DFT results

Formula & Symmetry & System & Functional & HSE06-BTE average phonon linewidth normalized by frequency at 300 K with mass substitution on one element [%] & Coherence fraction κ$_{C}$/κ$_{L}$ at 300 K (HSE06 phonon BTE, one element's mass changed) [%] & Four-phonon scattering fraction for heat-carrying phonons at 300 K (BTE, HSE06, one element's mass changed) [%] & MFP above which phonons carry half of the heat at 300 K (HSE06 Boltzmann transport, mass of one element altered) [nm] \\
\hline
FeCrO$_{3}$ & R3c & temperature: 300, mass of: Cr, mass: 27.0 & Boltzmann equation in the hybrid HSE06, with Cr's mass set to 27 & 1.01 & 1.90 & 3.4 & 88.0 \\